Computed values

KZrTe₂ (R3m) / mTASK / density of states within about 0.4 eV of the Fermi level 0.486 states/eV per atom